Calculated properties

r²SCAN+rVV10 gives tetragonal Zr2Si(211) covered by hexagonal Mg(0001), lattice match 4 a work of interfacial separation of 2.09 J m⁻², a shortest interfacial contact distance of 2.61 Å and a ΔΦ (Mg relative to Zr2Si) of -0.185 eV.
r²SCAN+U gives triclinic V5O9 in #1 a hole effective mass at 11° from the b axis of 1.6 m_e and a hole effective mass m_h* at 7° from [100] of 2.8 m_e.
r2SCAN predicts that orthorhombic BaLu2Se4 in #62 has a ΔE_f of -2.24 eV per atom.
r2SCAN predicts that orthorhombic La3Mg2Ag in #65 has a (ρλ)_max (worst transport axis) of 27.8 ×10⁻¹⁶ Ω m².
r2SCAN predicts that orthorhombic PdIn3 in #62 has a ratio of absorption cross-section to particle volume for a small sphere suspended in water at wavelengths of 400 to 700 nm of 10 μm²/μm³ and a ratio of absorption cross-section to particle volume for a small sphere suspended in water at wavelengths of 700 to 1350 nm of 2.7 μm²/μm³.
r2SCAN predicts that orthorhombic Sc2ZrO5 in #63 (temperature: 300) has a r2SCAN Boltzmann-transport lattice thermal conductivity κ_l along the best-conducting direction at 300 K of 14.46 W/(m·K), an isotropic average of the lattice thermal conductivity tensor at 300 K without isotopic disorder (phonon Boltzmann equation, r2SCAN meta-GGA) of 12.86 W/(m·K), a four-phonon scattering fraction for heat-carrying modes at 300 K from the Boltzmann transport equation with r2SCAN of 6.6 %, a thermal-conductivity-weighted median phonon mean free path at 300 K from r2SCAN BTE calculations of 64.8 nm, a κ_L along a at 300 K (BTE, r2SCAN) of 13.62 W/(m·K) and a b-axis κ_l at T = 300 K obtained by solving the BTE with the r²SCAN functional of 10.27 W/(m·K).
r2SCAN predicts that a neutral Cu-on-Al antisite (site 3 of 3) in CuAl5 in P-3m1 (24-atom cell) has a N(E) within ~0.4 eV of E_F of 0.375 states/eV per atom.
r²SCAN+rVV10 predicts that monoclinic Rb3Ca2NpS6 in #12 has an energy above the hull (EAH) of 18 meV per atom, a cohesive energy of 4.39 eV per atom, a theoretical density of 3.87 g/cc and a formation energy E_f calculated with spin–orbit coupling (SOC) of -1.872 eV per atom.